First-principles data

Y-Fe compound Y3Fe (#62) by r²SCAN -> ⟨q_Bader⟩(Y) 0.92 e, ⟨q_Bader⟩(Fe) -2.66 e
Mo-Co compound MoCo8 (#139), neutral N interstitial, 27-atom host supercell, Co-rich regime by r2SCAN+rVV10 (remark: doubtful: it includes the strain energy of another functional's geometry) -> ΔE_f -0.35 eV